r2SCAN meta-GGA predicts that BaSr3S4 (Pm-3m) has a unit cell volume of 233.7 Å³, a number of formula units Z of 1 and a volume per atom of 29.21 Å³.
DFT (PBEsol) gives Fe$_2$NiZr$_3$ (I4/mmm) a volume of the unit cell (Z = 4) of 371.3 Å³.
AM05 predicts that MoO$_6$W (Cmm2) has a unit cell volume (32 atoms) of 448.2 Å³.
r2SCANh gives GeMg$_3$Se$_{16}$Zn$_{12}$ (I-4m2) a cell volume (Z = 2) of 1530 Å³.
EAM (force field) predicts that L10 FePd (P4/mmm) has a cell volume of 26.73 Å³ and a number of formula units Z of 1.
GAM gives CaGeZn (P6$_3$/mmc) (remark: doubtful: it relaxed to a cell whose proportions differ from the given one's by over 8%) a volume of the unit cell of 132.6 Å³ and a number of formula units Z of 2.
r2SCAN meta-GGA gives D022 Ni$_3$Ta a unit cell volume (Z = 2) of 96.08 Å³.
DFT (PBE) predicts that Ni (Fm-3m) has a cell volume (4 atoms) of 43.56 Å³.
optB88-vdW predicts that Ag$_2$GeHgSe$_4$ (I-4) has a unit cell volume of 438.9 Å³ and a number of formula units Z of 2.
PET-OMAD-S (machine-learned potential) gives Au$_2$InSb$_3$ (P3m1) a volume of the unit cell (6 atoms) of 181.3 Å³ and a volume per atom of 30.22 Å³.
r2SCAN+rVV10 gives InP (P4$_2$/mnm) a unit cell volume of 214.7 Å³, a number of atoms in the cell of 8 and a volume per atom of 26.84 Å³.
DFT (PBE) predicts that wolframite-type O$_4$ScTa has a conventional cell volume (Z = 2) of 143.6 Å³.
r2SCAN meta-GGA predicts that Rb2NaSc3F12 (R-3m) has a volume of the unit cell (hexagonal axes) of 964.4 Å³ and a number of formula units Z of 3.
r2SCAN meta-GGA predicts that Hf3Ge (Pm-3m) has a cell volume V (Z = 1) of 78.74 Å³.
r2SCAN+rVV10 predicts that CoSeTe (P3m1) has a cell volume V (Z = 1) of 60.18 Å³.
r2SCAN meta-GGA predicts that CaPd2As2P2 (Immm) has a volume of the unit cell (14 atoms) of 291.0 Å³ and a volume per atom of 20.78 Å³.
r2SCAN meta-GGA predicts that Zn3WN4 (Pmn21) has a cell volume V (Z = 2) of 194.9 Å³ and a volume per atom of 12.18 Å³.
MS1 gives MoSi2-type PdTi$_2$ (I4/mmm) a cell volume (Z = 2) of 95.74 Å³.
r2SCAN meta-GGA predicts that LaMg6In4 (P-6m2) has a volume of the unit cell (11 atoms) of 271.0 Å³.
r2SCAN meta-GGA predicts that CuMg$_2$N$_2$ (C2/m) has a cell volume of 251.5 Å³ and a number of formula units Z of 4.
optB88-vdW gives LiBa3N (P63/mmc) a unit-cell volume of 378.7 Å³ and a number of atoms in the cell of 10.
vdW-DF-cx gives ScSe (F-43m) a unit cell volume of 214.8 Å³ and a number of formula units Z of 4.
PET-OMAD-S (machine-learned potential) gives L10 IrTa a volume of the unit cell (Z = 1) of 31.22 Å³.
PET-OMat-S (machine-learned potential) predicts that AgAlO$_2$ (Pna2$_1$) has a unit cell volume (16 atoms) of 210.6 Å³.